First-principles data

compound; space group; case; method; result
Sr2BiGaSe5; Cmc2_1; -; r2SCAN+rVV10; "entropy of lattice vibrations at 50 K 57.6 J/(mol K); entropy of lattice vibrations at 100 K 152.1 J/(mol K); entropy of lattice vibrations at 200 K 286.2 J/(mol K); entropy of lattice vibrations at 298 K 370.8 J/(mol K); entropy of lattice vibrations at 600 K 524.7 J/(mol K); entropy of lattice vibrations at 1000 K 639.0 J/(mol K)"
Co2HfSiGe; I4mm; m/n superlattice, m = 3, n = 3; PBEsol+DMFT; coefficient of the T-linear term in the electronic heat capacity 8.565 mJ/(mol K²)
BaY2Ga6; P6/mmm; -; r2SCAN; "energy above hull (E_hull) 81 meV atom⁻¹; crystal binding energy relative to isolated atoms 3.66 eV atom⁻¹; DOS at E_F 0.47 per eV per atom; band-structure Sommerfeld coefficient γ_band 9.99 mJ/(mol K²); volumetric mass density 5.81 g/cm^3"
LaZn2Sb2; P-3m1; -; r2SCAN+rVV10; "energy above hull (E_hull) 93 meV atom⁻¹; crystal binding energy relative to isolated atoms 3.22 eV atom⁻¹; DOS at E_F 0.33 per eV per atom; band-structure Sommerfeld coefficient γ_band 3.90 mJ/(mol K²); volumetric mass density 6.55 g/cm^3; ΔH_f (incl. SOC) -0.578 eV atom⁻¹"